| formula | space group | case | method | remark | result |
|---|---|---|---|---|---|
| Ni3Se4O10Cl2 | C2/m | - | r2SCAN+U | - | elastic stiffness C46 5.7 GPa |
| ZrCuRbTeS2 | Cmcm | - | hybrid DFT (HSE06) | - | calculated minimum direct band gap 0.37 eV; calculated band-gap energy (incl. SOC) 0.32 eV; calculated direct gap Eg,dir with spin-orbit coupling included 0.32 eV |
| amorphous Hf0.87Si0.13OxNy (N/(N+O) = 0.31) | - | - | r2SCAN+rVV10 | a learned potential made the glass; this method failed its lab check; its conductivities tend to be low | κ at 300 K in the Allen-Feldman model 0.789 W/m-K; thermal diffusivity α at 300 K 0.320 mm²/s |
| ZnLaSi2 | I4_1/amd | - | DFT (r2SCAN) | - | interband contribution to ε2 at 3 eV 16; interband contribution to ε2 at 5 eV 7.6 |
| C49 titanium disilicide | Cmcm | Si_i migration, path: the easiest | r2SCAN on a learned potential's paths | - | diffusion barrier 0.75 eV |
| Cu2Hf3 | I4/mmm | external pressure of 4 GPa | DFT (PBEsol) | - | lowest zone-centre optic mode frequency (negative when imaginary) 88.56 cm⁻¹ |
| LaCo | P63/mmc | +1% biaxial strain in the (0001) plane | PBEsol+DMFT | - | largest paramagnetic-state d-shell local moment at long times 0.456 Bohr magnetons; maximum instantaneous local moment of a d shell 1.480 Bohr magnetons; quasiparticle mass renormalization 1.790 |
| reidite (ZrSiO4) | I41/a | Sn substituting for Zr, 1 in 8 | DFT (PBEsol) | - | substitution energy E_sub 6.2 eV |